Computed values

* CaMn$_2$Ge$_2$ (space group No. 139): PBE volume of the unit cell (10 atoms) 175.3 Å³, volume per atom 17.53 Å³
* Hg$_2$Mg$_3$Te$_5$ (space group No. 160): PET-MAD-S 1.6 (machine-learned potential) cell volume V (hexagonal axes) 1034 Å³, number of formula units Z 3, volume per atom 34.46 Å³
* OII-hafnium oxide: HSE06 cell volume V (12 atoms) 118.7 Å³
* CaSn$_2$S$_3$ (space group No. 164): PBEsol+D3(BJ) conventional cell volume 136.9 Å³, number of atoms in the cell 6
* VGa (space group No. 63): r²SCAN unit cell volume 111.6 Å³, number of atoms in the cell 8
* RuSi$_2$ (space group No. 225): PW91 volume of the conventional unit cell 186.7 Å³, number of formula units Z 4, volume per atom 15.56 Å³
* LiCrGe$_2$O$_6$ pyroxene: HSE06 volume of the conventional unit cell (Z = 4) 435.2 Å³
* FeSi-type AuBe: r²SCAN cell volume 103.0 Å³, number of formula units Z 4
* PbSnO3 (space group C2/m): PET-OMAD-S (machine-learned potential) unit cell volume (Z = 4) 310.4 Å³
* CaIn$_2$Sb (space group No. 123): PBEsol unit-cell volume 102.9 Å³, number of atoms in the cell 4, volume per atom 25.71 Å³
* cuprite-structure silver oxide: rev-vdW-DF2 cell volume V 107.6 Å³, number of formula units Z 2
* LiBOF$_2$ (space group No. 33): PBE conventional cell volume (Z = 4) 210.4 Å³, volume per atom 10.52 Å³
* B2 rhodium aluminide (space group No. 221): PBEsol unit-cell volume 26.26 Å³, number of formula units Z 1
* Cr$_2$SiO$_4$ (chromium(II) orthosilicate) (space group No. 70): r²SCAN+U, at 300 K with vibrations volume of the conventional unit cell (56 atoms) 622.2 Å³
* Ca$_2$TiSnO$_6$ (space group No. 87): rigid-ion Morse (force field) volume of the unit cell (Z = 2) 238.0 Å³
* Na2GaBSe4 (space group I-4): r²SCAN unit cell volume (Z = 2) 369.3 Å³, volume per atom 23.08 Å³
* L21 Pd$_2$HfAl: PET-OMATPES (a learned potential that was trained on r²SCAN), at its own relaxed structure and not DFT's unit cell volume 259.8 Å³, number of formula units Z 4
* Zn$_2$AlIn$_3$O$_8$ (space group No. 166): PBEsol cell volume V (hexagonal axes) 499.2 Å³, number of formula units Z 3
* Co23B6 (space group Fm-3m): r²SCAN conventional cell volume (116 atoms) 1116 Å³
* ZnGe (space group Cm): PBEsol conventional cell volume 154.5 Å³, number of atoms in the cell 8
* Mg6Pd8PbAs (space group P2/m): PBEsol unit cell volume 255.4 Å³, number of atoms in the cell 16
* Co$_2$ZnSn$_4$ (space group No. 166): PET-OMat-S (machine-learned potential) unit-cell volume (hexagonal axes) 413.2 Å³, number of formula units Z 3
* KIn$_2$CP (space group No. 99): PET-OMat-S (machine-learned potential) cell volume (Z = 1) 131.6 Å³
* Mo$_3$Se$_3$S$_2$Te (space group No. 8): rev-vdW-DF2 unit cell volume 365.8 Å³, number of formula units Z 2, volume per atom 20.32 Å³
* Tl₂Cu₃RuF₁₂ (space group C2/m, #12): r²SCAN+U volume of the unit cell (Z = 2) 569.5 Å³
* Y$_4$Pt$_3$ (space group No. 220): PBE volume of the unit cell 670.6 Å³, number of atoms in the cell 28
* W$_2$MoSe$_9$ (space group No. 65): WC volume of the conventional unit cell (24 atoms) 771.1 Å³
* YBaCuFeO$_5$ (space group No. 99): HSE06 (remark: not the ground state) unit cell volume (Z = 1) 116.4 Å³, volume per atom 12.93 Å³
* K$_2$Ga$_3$ (space group No. 139): r²SCAN unit cell volume (20 atoms) 546.2 Å³
* InSnSeCl (space group No. 31): rev-vdW-DF2 cell volume V (Z = 2) 224.1 Å³
* In$_5$AlSb$_6$ (space group No. 156): PBEsol cell volume V 404.4 Å³, number of formula units Z 1, volume per atom 33.70 Å³
* Sc13Os3Br16 (space group Pnnm): r²SCAN+rVV10 unit cell volume 1770 Å³, number of atoms in the cell 64